Calculated properties

LaRhSb (space group Pnma) by r2SCAN => exothermicity of the N2 uptake reaction 2.73 eV per molecule, gravimetric N2 uptake in the first step 1.3 %